Formula, Space group, System, Theory, Remark, Result
In₂Se₆Ta₃, "P-6m2, No. 187", -, r²SCAN+rVV10, -, interband ε2 (0.5 eV) 33; interband ε2 (0.75 eV) 24; interband ε2 (1 eV) 14; interband ε2 (1.25 eV) 10; interband ε2 (1.5 eV) 4.5; interband ε2 (2 eV) 8.2
NbNiSi3, Cmmm, -, PET-OMat-S (machine-learned potential), -, lowest optical phonon at the zone centre (negative if imaginary) -79.60 cm⁻¹
Ca₃N₆SnZr₂, "C2/m, No. 12", -, r²SCAN shifted to the HSE06 gap, -, refractive index at long wavelengths 2.67; electronic permittivity 7.13; refractive index at 589 nm 2.91; birefringence at long wavelengths 0.194; birefringence at 589 nm 0.269; onset of direct absorption at 1 per μm 2.71 eV
Cd₂SeTe, "P3m1, No. 156", -, r²SCAN+rVV10, -, mean Bader charge (Cd) 0.71 e; mean Bader charge (Te) -0.61 e; mean Bader charge (Se) -0.82 e
a-In₃₃.₇Mg₇.₉O₅₈.₄, -, -, r²SCAN+rVV10, a learned potential made the glass, Cahill-Pohl minimum thermal conductivity at 300 K 0.91 W/(m K); Cahill-Pohl minimum thermal conductivity at high temperature 1.0 W/(m K); longitudinal speed of sound 5.03 km/s; transverse speed of sound 2.55 km/s
Si5C, P3m1, "+1.6% biaxial strain in the (0001) plane, other dimensions held", DFT (r2SCAN), -, lowest optical phonon at the zone centre (negative if imaginary) 111.6 cm⁻¹
Ba₂SrTe₇Th, "Imm2, No. 44", -, r²SCAN+rVV10, -, magnetic moment 0.00 μB/atom
La3Pd4In2, C2/m, -, DFT (r2SCAN), -, formation energy -0.83 eV/atom